Computed values

Within r²SCAN+rVV10, WS₂F₂ (Cmcm, no. 63) (remark: doubtful: two programs disagree under rev-vdW-DF2) is found to have a unit cell volume of 404.0 Å³ and a number of atoms in the cell of 20. Within BLYP, Sr₂V₃O₁₈Se₅ (Pnma, no. 62) is found to have a conventional cell volume (Z = 4) of 1794 Å³. Within r²SCAN, Co₂MnLa (R3̄m, no. 166) is found to have a unit-cell volume (hexagonal axes, 12 atoms) of 236.6 Å³. Within r²SCAN, YZnPO (R-3m) is found to have a unit cell volume (hexagonal axes) of 393.8 Å³ and a number of atoms in the cell of 24.